Simulation summary

[DFT (r2SCAN)] RuFeV6 (#65): volume = 12.8 Å³/atom
[r2SCAN+rVV10] Fe2RbSe3 (#63), at 600 K: frequency below which heat is carried in 100 nm grains (50%) = 45 cm-1, frequency below which heat is carried in 100 nm grains (90%) = 204 cm-1
[r2SCAN with HSE06 band edges] scheelite-type LaAsO4, Si-on-As substitution: emission width at 300 K (electron capture at charge 0) = 0.73 eV
[DFT (r2SCAN)] MgRh4Ir3 (C2/m): states at the Fermi level = 0.82 per eV per atom
[DFT (PBEsol)] MoV3C4 (#123): elastic constant C44 = 180.8 GPa, Poisson's ratio (Hill average) = 0.234, longitudinal speed of sound in a polycrystal = 9.616 km/s, transverse speed of sound in a polycrystal = 5.665 km/s, elastic Debye temperature = 894.1 K
[CCSD(T) embedded in RPA+] diamond-cubic C, B diffusing interstitially, q=-1, unpaired electrons: 2 (remark: The program warned of lost_moment; The region's orbitals weren't clearly set apart from the rest in both structures, so the two regions may not be alike): migration barrier (in all three dimensions) = 3.98 eV
[DFT (r2SCAN)] Ga2MnTi2 (#127): energy of formation = -0.40 eV/atom
[DFT (r2SCAN)] Ti3MnFe4 (P4/mmm): resistivity times mean free path along worst axis = 19.4 ×10⁻¹⁶ Ω m², spin polarisation of current = 10 %
[r2SCAN+rVV10] ReCs2I5Br (#107): Neel temperature = 14 K, mean field temperature = 36 K, Curie Weiss temperature = -87 K, magnon bandwidth = 11 meV, fastest magnon speed = 9.1 km/s
[PBEsol+DMFT] NiCoPt6Fe4 (#123): largest lasting moment of a d shell in the paramagnet = 2.563 μB, largest instantaneous moment of a d shell = 2.807 μB
[r2SCAN + spin-orbit coupling] CuPb2Cl6 (#14): spin magnetisation = 0.05 T
[DFT (r2SCAN)] Y3Pd2Ag (Cmmm): calculated band gap = 0.00 eV
[r2SCAN + spin-orbit coupling] TaPbF7 (#11), hole carriers: highest power factor over relaxation time (300 K) = 9.8 ×10¹⁰ W/(m K² s), highest power factor over relaxation time (600 K) = 19 ×10¹⁰ W/(m K² s), highest power factor over relaxation time (900 K) = 24 ×10¹⁰ W/(m K² s)
[r2SCAN+rVV10] CuNa2Rb3P2 (#194): hole mass (in the ab plane) = 3.5 m_e, hole mass (along c) = 1.4 m_e
[DFT (PBEsol)] SnPd2Er, slab model of the (110) surface, about 9 Å thick, with Y for the outermost Er (remark: doubtful): net moment = 0.33 μB/atom
[r2SCAN+rVV10 and r2SCAN] W2HfO8 (#164): strongest infrared line = 788 cm-1, strongest infrared line's intensity = 8266 km/mol, total infrared intensity = 12048 km/mol, highest polar longitudinal frequency = 1024 cm-1
[PET-MAD-S 1.6 (machine-learned potential)] AgAuBr6 (#148): lowest optical phonon at the zone centre (negative if imaginary) = 33.66 cm⁻¹
[r2SCAN+U] CuPt2RhO6 (Cmmm): electrons per atom (filled shells, O 2p) = 4.9, band centre from the Fermi level (filled shells, O 2p) = -5.15 eV
[DFT (r2SCAN)] VHfB4 (#51), 2 + 2 superlattice: energy of formation = -0.84 eV/atom
[HSE06 + spin-orbit coupling] Ga2SiTe (#122), conduction-band electrons: Seebeck coefficient at 600 K (doping 1e+18 per cm³) = -643 μV/K, Seebeck coefficient at 600 K (doping 1e+19 per cm³) = -445 μV/K, Seebeck coefficient at 600 K (doping 1e+20 per cm³) = -254 μV/K, Seebeck coefficient at 600 K (doping 1e+21 per cm³) = -100 μV/K
[DFT (r2SCAN)] Mg2VO7P (#8) (remark: signs depend on the cell's orientation): second-harmonic coefficient (d11) = 8.79 pm/V, second-harmonic coefficient (d33) = -3.34 pm/V, second-harmonic coefficient (d31) = -3.27 pm/V, second-harmonic coefficient (d32) = 1.58 pm/V, second-harmonic coefficient (d13) = 0.61 pm/V, second-harmonic coefficient (d12) = 0.26 pm/V
[r2SCAN+rVV10] demicheleite-(Br) (BiSBr): hole mass (along c) = 1.1 m_e, hole mass (along b) = 1.7 m_e, hole mass (along a) = 2.4 m_e
[DFT (r2SCAN)] MnPd5Ag2 (I4/mmm): interband ε2 (0.5 eV) = 41, interband ε2 (0.75 eV) = 36, interband ε2 (1 eV) = 36, interband ε2 (1.25 eV) = 29, interband ε2 (1.5 eV) = 25, interband ε2 (2 eV) = 19
[hybrid DFT (HSE06)] GaAu (#62): bulk modulus in HSE06 = 99 GPa
[DFT (r2SCAN)] V2MgCu2O8 (#14): gap slope with pressure = 2.7 meV/GPa, calculated gap slope with log volume = -0.27 eV, calculated least direct gap slope with log volume = -0.30 eV, log moment slope with log volume = 0.11, hydrostatic bulk modulus = 99.0 GPa
[hybrid DFT (HSE06)] rutile TiO2, vacancy-vacancy pair (V_O–V_Ti) (remark: sensitive to the host's soft mode): binding energy (positive if they attract) (Fermi level at mid-gap) = 0.98 eV, binding energy (positive if they attract) (Fermi level at the host's own trapped electron's level) = 0.60 eV
[DFT (r2SCAN)] SnMn3 (#223): absorption of a small sphere in water (400 to 700 nm) = 19 μm²/μm³, absorption of a small sphere in water (700 to 1350 nm) = 4.9 μm²/μm³
[r2SCAN+rVV10] AgRb2SbS4 (#14): electron density of states mass = 0.46 m_e, effective density of conduction states at 300 K = 7.9e+18 per cm³, distance to the next conduction band = 0.19 eV, hole mass = 2.9 m_e, hole density of states mass = 3.5 m_e, effective density of valence states at 300 K = 1.6e+20 per cm³
[HSE06 + spin-orbit coupling] luzonite-type InGa3P4 (P-43m), holes: Seebeck coefficient at 600 K (doping 1e+18 per cm³) = 624 μV/K, Seebeck coefficient at 600 K (doping 1e+19 per cm³) = 427 μV/K, Seebeck coefficient at 600 K (doping 1e+20 per cm³) = 238 μV/K, Seebeck coefficient at 600 K (doping 1e+21 per cm³) = 85 μV/K
[DFT (r2SCAN)] olivine-type EuNaGeO4: net moment = 0.86 μB/atom
[r2SCAN+rVV10] C12H16N6NiO2S2 (#2): mean Bader charge (Ni) = 1.36 e, mean Bader charge (C) = 0.45 e, mean Bader charge (O) = -1.23 e, mean Bader charge (N) = -1.34 e, mean Bader charge (H) = 0.21 e, mean Bader charge (S) = 0.13 e
[DFT (r2SCAN)] CoMgGe (#129): states at the Fermi level = 0.41 per eV per atom